[r2SCAN+rVV10] Sb2XeF14 (P-1, No. 2), Sb-121 Mossbauer data: average isomer shift relative to InSb = 9.70 mm/s
[r²SCAN] MnYbSb2 (P4/nmm, No. 129), Sb-121 Mossbauer data: average isomer shift relative to InSb = 0.15 mm/s
[r2SCAN+rVV10] Ba3Li4Sb4 (Immm, No. 71), Sb-121 Mossbauer data: average isomer shift relative to InSb = 1.14 mm/s